Computed values

KF in Fm-3m by rSCAN → unit cell volume (8 atoms) 148.2 Å³, volume per atom 18.53 Å³